{"formula": "triclinic Mg4ZrN4", "sg": "P-1, triclinic", "case": "missing N atom, 2i site at (0.02, 0.32, 0.88), under the growth conditions most favorable for the defect", "xc": "r2SCAN with HSE06 band edges", "remark": "further charges may be stable", "formation energy with the Fermi level at midgap [eV]": 0.08}
{"formula": "antiperovskite Ca3BiN", "sg": "Pm-3m, cubic", "case": "substitutional C impurity at the Bi site, optimal growth conditions for forming the defect", "xc": "r2SCAN with HSE06 band edges", "formation energy with the Fermi level at midgap [eV]": 3.22}